Simulation summary

| Crystal | Symmetry | Case | Functional | Remark | Result |
|---|---|---|---|---|---|
| ordered CuGaSe1.5Te0.5 | C2, #5 | lead at the gallium position (Pb_Ga), site fraction 1/8 | HSE06 | - | calculated width of the largest electronic gap close to E_F 0.478 eV; calculated electronic gap between occupied and empty levels 0.000 eV |
| MgCd2Zn4Te7 | R3m, #160 | neutral magnesium interstitial (Mg_i), 42 atoms/cell | SOGGA | - | calculated width of the largest electronic gap close to E_F 0.394 eV; calculated electronic gap between occupied and empty levels 0.279 eV |
| NaBa4B3N6 | Im-3m, #229 | carbon at the nitrogen position (C_N), site fraction 1/12 | HSE06 | doubtful: the run may have ended in a false, metastable or unconverged electronic or spin state | calculated width of the largest electronic gap close to E_F 2.043 eV; calculated electronic gap between occupied and empty levels 0.000 eV; largest on-site spin moment 0.275 μB |
| LiSO3F | C2/m | Na substituting for Li, 1 in 8 | HSE06 | - | calculated width of the largest electronic gap close to E_F 8.056 eV; calculated electronic gap between occupied and empty levels 8.056 eV |
| CsNa2CuO2 | I4/mmm, #139 | neutral vacant cesium site (Va_Cs), 30 atoms/cell | HSE06 | - | calculated width of the largest electronic gap close to E_F 2.834 eV; calculated electronic gap between occupied and empty levels 0.000 eV; total spin moment per cell 1 μB; largest on-site spin moment 0.103 μB |
| CdNiC2O6 | R-3 | Pt substituting for Ni, 1 in 7 | DD-r2SCANH | - | calculated width of the largest electronic gap close to E_F 4.336 eV; calculated electronic gap between occupied and empty levels 4.336 eV; total spin moment per cell 12 μB; largest on-site spin moment 1.802 μB |
| La3CuO6 | Cmc21, #36 | neutral vacant oxygen site (Va_O) (site 2 of 4), 40 atoms/cell | revPBE0 | doubtful | calculated width of the largest electronic gap close to E_F 2.696 eV |
| SrHOCl | P63mc, #186 | bromine at the chlorine position (Br_Cl), site fraction 1/8 | DD-RSH-CAM | - | calculated width of the largest electronic gap close to E_F 8.553 eV; calculated electronic gap between occupied and empty levels 8.553 eV |